DFT results

[AFQMC] sodium hydroselenide [No. 11]: cohesive energy = 2.733 eV/atom
[DFT-PBEsol] MgCd2WO6 [R3], at 5 GPa: lowest optical phonon at the zone centre (negative if imaginary) = 11.67 cm⁻¹, mean electronic relative permittivity = 5.585, long-wavelength refractive index (mean over directions) = 2.363, birefringence (extraordinary less ordinary index) = -0.026
[r2SCAN shifted to the HSE06 gap] Cs2ZrO3 [Cmcm]: refractive index at long wavelengths = 1.82, electronic permittivity = 3.33, refractive index at 589 nm = 1.85, birefringence at long wavelengths = 0.055, birefringence at 589 nm = 0.057, Abbe number = 41
[DFT-r2SCAN] B2Co2Pu [No. 139]: swelling on filling with H = 2.4 %, mean binding energy of H in the voids = 0.27 eV, H atoms taken up per formula unit = 1, energy above rivals once filled with H = 49 meV per atom, volume that each H atom adds = 1.43 Å³
[DFT-r2SCAN] GeNa2O4Yb [No. 121], T/K = 300: median free path (heat carriers) = 31 nm, median speed (heat carriers) = 2.2 km/s, median lifetime (heat carriers) = 14 ps
[r2SCAN+U] CaCuCmO3Cl [P4/nmm]: field gradient Vzz (Ca) = 0.35 ×10²¹ V/m², field gradient's asymmetry (Ca) = 0.03, quadrupole coupling size (Ca) = 0.343 MHz, highest NQR line (Ca) = 0.073 MHz, field gradient Vzz (Cu) = -7.83 ×10²¹ V/m², field gradient's asymmetry (Cu) = 0.00
[DFT-r2SCAN] NiZn2Zr [No. 216]: mean interband ε2 from 800 to 2500 nm = 36
[DFT-HSE06] InVO4 [C2/m]: calculated band gap = 3.42 eV
[DFT-r2SCAN] Ca6Mg2P [No. 225]: states at the Fermi level per eV per atom of its element (Ca 3d) = 0.67, states at the Fermi level per eV per atom of its element (P 3p) = 0.090
[r2SCAN + SOC] Sr3SbI3 [Pm-3m]: valence split off energy = 0.50 eV, valence spin splitting = 0.00 meV, valence spin splitting coefficient α = 0.00 eV Å, conduction split off energy = 0.002 eV, conduction spin splitting = 0.00 meV
[r2SCAN + SOC] Au2FePd6 [No. 12]: orbital moments (spins along b, Au) = 0.024 μB
[r2SCAN+rVV10] MnSn4Te5 [No. 79]: elastic constant (C16) = -18.5 GPa
[r2SCAN shifted to the HSE06 gap] Ca2ClO4V [No. 57]: onset of direct absorption at 1 per μm = 5.11 eV, calculated onset above band gap = 0.18 eV, onset of direct absorption at 10 per μm = 5.43 eV, direct absorption at 589 nm = 0.00 per μm, efficiency of an ideal solar cell 0.5 μm thick by direct absorption = 0.0 %
[r2SCAN+rVV10] LiTlTcBr6 [P-31c]: sizes of spin moments (with spin-orbit coupling, Tc) = 2.16 μB
[MN15-L] zinc aluminate spinel: calculated band gap = 4.79 eV
[r2SCAN+rVV10] Bi3PY4 [No. 65]: plasma frequency = 2.03 eV, rms Fermi velocity = 5.97 ×10⁵ m/s, resistivity times mean free path = 73.6 ×10⁻¹⁶ Ω m², lowest plasma frequency = 1.90 eV, highest plasma frequency = 2.22 eV, resistivity times mean free path along best axis = 62.8 ×10⁻¹⁶ Ω m²